Simulation summary

| Crystal | Space group | Theory | Result |
|---|---|---|---|
| Cd₄Hg₄Te₇Se | #156 | DFT-PBEsol | conventional cell volume 539.2 Å³; number of formula units Z 1 |
| Sr₂CuO₂Br | #166 | PET-MAD-S 1.6+D3(BJ) (machine-learned potential) | conventional cell volume (hexagonal axes) 395.9 Å³; number of atoms in the cell 18 |
| Mg2NbAg3 | P4/mmm | DFT-PBEsol | conventional cell volume (Z = 1) 103.7 Å³ |
| B20 CoSi | - | DFT-r2SCAN | conventional cell volume 84.24 Å³; number of formula units Z 4; volume per atom 10.53 Å³ |
| intermetallic AuAg | #187 | DFT-r2SCAN | conventional cell volume 34.94 Å³; number of formula units Z 1; volume per atom 17.47 Å³ |
| AlB₅As₆ | #187 | PBE+D3(BJ) | conventional cell volume 229.8 Å³; number of atoms in the cell 12 |
| Sc2InAl2N5 | R-3m | PET-MAD-S 1.6+D3(BJ) (machine-learned potential) | conventional cell volume (hexagonal axes) 305.9 Å³; number of formula units Z 3 |
| Rb₂S₃ (rubidium sulfide) | #36 | r2SCAN+rVV10 | conventional cell volume (20 atoms) 589.2 Å³; volume per atom 29.46 Å³ |